Simulation summary

At the DFT-r2SCAN level, monoclinic silver manganese indium telluride (AgMnInTe3) [Cm] shows a net magnetization of 0.0 μB/atom.
At the DFT-PBE level, gallium(III) arsenide (uniaxial strain ∥ [110]: -1%) shows an energy difference ΔE with respect to the unstrained lattice of 0.856 meV/atom and a stress along the uniaxial loading direction (positive for tension) of -1.063 GPa.
At the MACE-MPA-0 (machine-learned potential) level, GeSi3 [P-4m2] (-1.6% biaxial strain in the (001) plane) shows an energy difference ΔE with respect to the unstrained lattice of 4.085 meV/atom and a ⟨σ∥⟩ (tension positive) of -1.964 GPa.
According to r2SCAN with independent particles and HSE06's gap, Ba2Cu2HgO4 [C2/m] has an ε∞ (IPA) of 4.34, an Abbe number of 14.9, a polarization anisotropy of the absorption onset of 0.52 eV, a theoretical maximum solar cell efficiency for a film 500 nm thick of 3.8 % and an absorption coefficient at 589 nm of 0.00 per μm.
At the DFT-r2SCAN level, orthorhombic zinc technetium oxide (Zn2TcO4) [Imm2] shows a largest local moment of 1.30 Bohr magnetons, a μ_0M_s of 0.00 T and an E(lowest non-FM order) − E(FM) of -125 meV per magnetic atom.
According to DFT-r2SCAN, tetragonal rubidium zinc arsenide (RbZn4As3) [P4/mmm] has a net magnetization of 0.0 μB/atom.
At the r2SCAN+rVV10 level, trigonal zirconium titanium iodide (Zr2TiI6) [P-3m1] shows a cell volume per atom of 31 Å³ per atom.
At the r2SCAN+D4 level, monoclinic iodine(V) oxide [C2] shows a net magnetization of 0.0 μB/atom.
At the DFT-PBE level, MnZnO2 [Pmc21] (-3% biaxial strain in the (001) plane) shows a maximum local spin moment of 4.353 Bohr magnetons, an energy difference ΔE with respect to the unstrained lattice of 11.75 meV/atom and a ⟨σ∥⟩ (tension positive) of -4.672 GPa.
At the rev-vdW-DF2 level, monoclinic bismuth(I) bromide [C2/m] (in the BiI lattice) shows a harmonic average of the effective mass of holes over crystal directions of 0.598 m_0.
At the DFT-r2SCAN level, tetragonal calcium beryllium nitride (CaBe2N2) [I4/mcm] shows an electron effective mass m* of 0.54 m_0.
At the DFT-PBE level, orthorhombic lanthanum scandium oxide (La2ScO4) [Cmce] shows a net magnetization of 0.1 μB/atom.
According to r2SCAN+rVV10, TlHgCl3 [Pnma] has a density ρ of 6.34 g cm⁻³, an energy relative to the most stable decomposition products of -15 meV/atom and an atomisation energy per atom of 2.43 eV per atom.
According to DFT-r2SCAN, Yb2O2Se [P-3m1] has a density ρ of 9.13 g cm⁻³, an atomisation energy per atom of 5.44 eV per atom and a total density of states (TDOS) at EF of 0.94 per eV per atom.
At the DFT-PBEsol level, full-Heusler TiNi2Sn shows a bulk modulus of 174 GPa.
At the r2SCAN+rVV10 level, FeGa2Se4 [P-42c] shows a density ρ of 5.07 g cm⁻³ and an atomisation energy per atom of 3.70 eV per atom.